- SrMgCl4 (space group R-3m, #166): PET-MAD-S 1.6 (machine-learned potential) volume of the unit cell (hexagonal axes) 446.0 Å³, number of atoms in the cell 18
- CsYIn2Br6 (space group R3, #146): DFT-LDA (remark: doubtful: it relaxed to a cell whose proportions differ from the given one's by over 8%) unit cell volume (hexagonal axes, Z = 3) 1042 Å³
- Mg2HfGa5 (space group I4/mmm, #139): PET-OMAD-S (machine-learned potential) cell volume V 274.7 Å³, number of formula units Z 2
- ZnTeO4 (space group P2/c, #13): r²SCAN+D3(BJ)-ATM conventional cell volume 132.8 Å³, number of formula units Z 2
- CoGeF8 (space group Imm2, #44): DFT (r2SCAN) cell volume V 229.6 Å³, number of formula units Z 2, volume per atom 11.48 Å³
- HfCu2 (space group P6/mmm, #191): DFT (r2SCAN) unit cell volume 44.36 Å³, number of atoms in the cell 3
- CaPtAl2 (space group R3m): MS2 volume of the unit cell (hexagonal axes) 256.1 Å³, number of atoms in the cell 12
- W (space group Im-3m): vdW-DF-cx unit cell volume (2 atoms) 31.77 Å³
- Si5C4Ge (space group Cm, #8): GFN1-xTB (tight binding) unit-cell volume 266.7 Å³, number of atoms in the cell 20
- Y6AlGaCN (space group F-43m): DFT (r2SCAN) unit cell volume (40 atoms) 891.0 Å³, volume per atom 22.27 Å³
- Nb6Cr5Ni (space group Immm, #71): DFT (PBEsol) cell volume 343.2 Å³, number of formula units Z 2, volume per atom 14.30 Å³
- Lu4Ti2MgZnN2 (space group I4/mmm, #139): DFT (PBEsol) unit cell volume 353.2 Å³, number of formula units Z 2
- CaMoB4 (space group Pbam, #55): DFT (r2SCAN) conventional cell volume (24 atoms) 254.2 Å³
- MgZn4Se5 (space group R3m, #160): SevenNet-l3i5 (machine-learned potential) volume of the unit cell (hexagonal axes) 728.7 Å³, number of atoms in the cell 30
- W6GeSi2 (space group P-62m): DFT (r2SCAN) unit cell volume (Z = 1) 133.7 Å³
- FeTi2S4 (space group Fd-3m, #227): DFT (PBEsol) (remark: not the ground state) cell volume V 964.3 Å³, number of formula units Z 8, volume per atom 17.22 Å³